First-principles data

[DFT (r2SCAN)] RbZnBP2O8 (P-1): B–O nearest-neighbor distance = 1.46 angstrom, P–O nearest-neighbor distance = 1.51 angstrom, Zn–O nearest-neighbor distance = 1.92 angstrom, Rb–O nearest-neighbor distance = 2.94 angstrom
[GFN1-xTB (tight binding)] Al3P2As (No. 156), -0.75% strain applied along the [1-100] axis: elastic strain energy = 0.356 meV atom⁻¹, σ (uniaxial, tension positive) = -0.711 GPa
[r²SCAN+DMFT at 600 K with a fixed double counting] V11Mn8Al5 (No. 12), double counting: fixed, bands: r2scan, kelvin: 600: magnetic-ion character at the poorer band edge in DMFT, set to 0 if gapless or if a wide band determines the gap = 0.00 %
[DFT (r2SCAN)] Sn7C (Pmm2): density = 5.913 g/cm3, mean nearest-neighbour (NN) spacing = 2.530 angstrom, unit cell dimension a = 4.345 angstrom, unit-cell parameter b = 8.799 angstrom, unit-cell edge length c = 6.192 angstrom, average Sn-site bond length (first coordination sphere) = 2.726 angstrom